formula & symmetry & case & theory & remark & energy of formation for net charge +1 with the electron chemical potential at the VBM [eV] & energy of formation for net charge 0 with the electron chemical potential at the VBM [eV] & energy of formation for net charge -1 with the electron chemical potential at the VBM [eV] \\
\hline
NaY(PO4)F & C2/m & F vacancy, in the growth that favours it most & r2SCAN with HSE06 band edges & further charges may be stable & -3.53 & 2.03 & 8.62 \\